compound, space group, functional, magnetic moment [μB per atom]
Ta4AlC3, P63/mmc, PBEsol, 0.00